DFT results

cesium silver chloride (CsAgCl2) (space group Cmcm), vanadium atom occupying an Ag lattice site / r2SCAN+rVV10 with HSE06 band edges (remark: further charges may be stable) / no. of unpaired electrons for defect charge +2: 2 / no. of unpaired electrons for defect charge +1: 3 / no. of unpaired electrons for defect charge 0: 4
SnPO3F (space group P21/c), Li on Sn's site / r2SCAN+rVV10 with HSE06 band edges (remark: further charges may be stable) / no. of unpaired electrons for defect charge 0: 1 / no. of unpaired electrons for defect charge -1: 0.00
6H-perovskite Ba3MgSb2O9, missing Ba atom, 4f position, fractional coordinates 1/3, 2/3, 0.09 / r2SCAN with HSE06 band edges / no. of unpaired electrons for defect charge -1: 1 / no. of unpaired electrons for defect charge -2: 0.00
Ag3TaS4 (space group P-43m), S vacancy / r2SCAN+rVV10 with HSE06 band edges / no. of unpaired electrons for defect charge 0: 0.00 / no. of unpaired electrons for defect charge -1: 1
rhodium trifluoride (RhF3) (space group R-3c), S atom occupying a F lattice site / r2SCAN with HSE06 band edges / no. of unpaired electrons for defect charge +1: 0.00 / no. of unpaired electrons for defect charge 0: 1
dicalcium hexaborate (Ca2B6O11) (space group P21/c), native Ca interstitial / r2SCAN with HSE06 band edges / no. of unpaired electrons for defect charge +2: 0.00 / no. of unpaired electrons for defect charge +1: 1 / no. of unpaired electrons for defect charge 0: 0.00 / no. of unpaired electrons for defect charge -2: 0.00
okayamalite (Ca2SiB2O7), P atom occupying a Si lattice site / r2SCAN with HSE06 band edges / no. of unpaired electrons for defect charge +1: 0.00 / no. of unpaired electrons for defect charge -1: 0.00 / no. of unpaired electrons for defect charge -2: 1 / no. of unpaired electrons for defect charge -3: 0.00
strontium lanthanum oxide (SrLa2O4) (space group Fd-3m), Sr-on-La antisite / r2SCAN with HSE06 band edges (remark: further charges may be stable) / no. of unpaired electrons for defect charge 0: 1 / no. of unpaired electrons for defect charge -1: 0.00
Al4B6O15 (space group R3), Mg atom occupying an Al lattice site, on the 3a site, fractional coordinates 0, 0, 0 / r2SCAN with HSE06 band edges (remark: further charges may be stable) / no. of unpaired electrons for defect charge 0: 1 / no. of unpaired electrons for defect charge -1: 0.00
GeNb2O6 (space group Cc), N on O's site, site 4a at 0.06 0.08 0.29 / r2SCAN with HSE06 band edges / no. of unpaired electrons for defect charge +1: 0.00 / no. of unpaired electrons for defect charge 0: 1 / no. of unpaired electrons for defect charge -1: 0.00
arsenopyrite-type rhodium diphosphide, missing P atom, Wyck. 4e, frac. coords [0.34, 0.62, 0.13] / r2SCAN with HSE06 band edges (remark: further charges may be stable) / no. of unpaired electrons for defect charge +1: 0.00 / no. of unpaired electrons for defect charge 0: 1 / no. of unpaired electrons for defect charge -1: 2
Sc(TeO3)F (space group Pnna), Cl atom occupying an O lattice site, Wyck. 8e, frac. coords [0.05, 0.16, 0.35] / r2SCAN with HSE06 band edges / no. of unpaired electrons for defect charge +1: 0.00 / no. of unpaired electrons for defect charge 0: 1 / no. of unpaired electrons for defect charge -1: 0.00
Y2Mo3O12 (space group P-421m), Nb on Mo's site, site 4e at 0.21 0.71 0.64 / r2SCAN with HSE06 band edges / no. of unpaired electrons for defect charge +2: 1 / no. of unpaired electrons for defect charge +1: 0.00 / no. of unpaired electrons for defect charge 0: 1 / no. of unpaired electrons for defect charge -1: 0.00
Ta2Pd3Se8 (space group Pbam), interstitial Ta / r2SCAN with HSE06 band edges (remark: further charges may be stable) / no. of unpaired electrons for defect charge +4: 1 / no. of unpaired electrons for defect charge +3: 2 / no. of unpaired electrons for defect charge +2: 3
Cu2SiS3 (space group Cmc21), missing Si atom / r2SCAN with HSE06 band edges / no. of unpaired electrons for defect charge 0: 0.00 / no. of unpaired electrons for defect charge -1: 1 / no. of unpaired electrons for defect charge -2: 2 / no. of unpaired electrons for defect charge -3: 1
Na2PdO2 (space group Immm), interstitial H / r2SCAN with HSE06 band edges / no. of unpaired electrons for defect charge +1: 0.00 / no. of unpaired electrons for defect charge 0: 1 / no. of unpaired electrons for defect charge -1: 0.00
indium phosphide (InP), Ni atom occupying an In lattice site / r2SCAN+rVV10 with HSE06 band edges / no. of unpaired electrons for defect charge 0: 3 / no. of unpaired electrons for defect charge -1: 2
monoclinic ZrO2 (space group P21/c), B on O's site, site 4e at 0.43 0.17 0.66 / r2SCAN with HSE06 band edges (remark: further charges may be stable) / no. of unpaired electrons for defect charge +3: 0.00 / no. of unpaired electrons for defect charge +1: 0.00 / no. of unpaired electrons for defect charge 0: 1 / no. of unpaired electrons for defect charge -1: 0.00 / no. of unpaired electrons for defect charge -3: 0.00
MgHgO2 (space group R-3m), Hg on Mg's site / r2SCAN with HSE06 band edges / no. of unpaired electrons for defect charge +2: 2 / no. of unpaired electrons for defect charge +1: 1 / no. of unpaired electrons for defect charge 0: 0.00
BaNbSbO6 (space group P-31c), Eu atom occupying a Ba lattice site / r2SCAN with HSE06 band edges / no. of unpaired electrons for defect charge +1: 6 / no. of unpaired electrons for defect charge 0: 7
BABF (BaAl(BO3)F2) (space group P-62c), missing F atom / r2SCAN with HSE06 band edges (remark: further charges may be stable) / no. of unpaired electrons for defect charge +1: 0.00 / no. of unpaired electrons for defect charge 0: 1 / no. of unpaired electrons for defect charge -1: 0.00
calcium aluminum telluride (CaAl2Te4) (space group P4/nbm), Al-on-Ca antisite / r2SCAN+rVV10 with HSE06 band edges / no. of unpaired electrons for defect charge +1: 0.00 / no. of unpaired electrons for defect charge 0: 1 / no. of unpaired electrons for defect charge -1: 0.00
strontium yttrium fluoride (SrYF5) (space group C2/c), La atom occupying a Sr lattice site / r2SCAN with HSE06 band edges / no. of unpaired electrons for defect charge +1: 0.00 / no. of unpaired electrons for defect charge 0: 1 / no. of unpaired electrons for defect charge -1: 2
Al4SnO7 (space group Pmn21), In on Sn's site / r2SCAN with HSE06 band edges / no. of unpaired electrons for defect charge +1: 0.00 / no. of unpaired electrons for defect charge 0: 1 / no. of unpaired electrons for defect charge -1: 0.00